Calculated properties

Q: What does r2SCAN+rVV10 give for Mg3(O2)4 (R-3m)?
A: The net magnetization is 0.00 μB per atom.

Q: What does r2SCAN+rVV10 give for NaCl-type ZrAs?
A: The net magnetization is 0.00 μB per atom.

Task: estimate the r2SCAN+rVV10 result for cubic CsSrCl3.
Answer: net magnetization 0.00 μB per atom

Q: What does r2SCAN give for Pb4PtZr3O12 (R3c)?
A: The net magnetization is 0.00 μB per atom.

Task: estimate the r2SCAN result for NiAs-type VP.
Answer: net magnetization 0.00 μB per atom

Task: estimate the PBE result for VReTcP (I-4).
Answer: net magnetization 0.00 μB per atom

Task: estimate the r2SCAN+rVV10 result for KVBr6 (I-4).
Answer: net magnetization 0.00 μB per atom

Q: What does r2SCAN give for Rb6Cd8O11 (P2_1/c)?
A: The net magnetization is 0.00 μB per atom.

Q: What does optB86b-vdW give for PdPtHfS6 (P3m1)?
A: The net magnetization is 0.00 μB per atom.

Q: What does r2SCAN give for Yb3O4Cl (P4/mmm) (remark: the magnetic order is undecided)?
A: The net magnetization is 0.38 μB per atom.

Q: What does r2SCAN give for CoRuO4 (Cmmm)?
A: The net magnetization is 0.00 μB per atom.

Task: estimate the HSE06 result for NaLaTi2O6 (I-42m).
Answer: net magnetization 0.00 μB per atom